1. BaSr2MgTe4 in No. 10: r2SCAN calculated electronic band gap 1.9 eV
2. C2H4N2Te2 in No. 14: evGW0@r2SCAN calculated electronic band gap 2.8 eV
3. Co3Zn in No. 166, (11-20) surface, film thickness 5.0 Å: PBEsol+DMFT calculated electronic band gap 0.0 eV
4. SrCaCdAsP in No. 36: HSE06 calculated electronic band gap 1.6 eV